## La1 N4 O2 P2 Sc1 in C2/c
r2SCAN, from the elastic constants results
longitudinal elastic wave velocity of the polycrystalline aggregate: 7.95 km s⁻¹
polycrystalline transverse sound velocity: 4.54 km s⁻¹
θ_D from the elastic constants C_ij: 651 K